First-principles data

We ran B3LYP on Li2MgPbSe3S (P1) and found that its cell volume V is 212.1 Å³ and its number of formula units Z is 1.

We ran PET-MAD-S 1.6 (machine-learned potential) on Mo6IrPt (P4/mmm) and found that its cell volume V is 122.5 Å³, its number of formula units Z is 1 and its volume per atom is 15.31 Å³.

We ran GGA-PBEsol on HfSi2CGe2 (P3m1) and found that its cell volume V (6 atoms) is 96.82 Å³.

When calcium nitride hydride (Ca2NH) (P-3m1) is calculated with GGA-PBE, the cell volume V (Z = 1) is 65.66 Å³.

When hexagonal close-packed tin is calculated with r²SCAN, the cell volume V (2 atoms) is 54.09 Å³.

When CeThO4 (I41/amd) is calculated with r²SCAN, the cell volume V is 337.0 Å³ and the number of atoms in the cell is 24.

When Cu4Hg2SnGeS8 (Amm2) is calculated with MACE-MPA-0 (machine-learned potential), the cell volume V (32 atoms) is 679.2 Å³.

We ran GGA-PBEsol on NbPd2 (Immm) and found that its cell volume V (Z = 2) is 91.55 Å³ and its volume per atom is 15.26 Å³.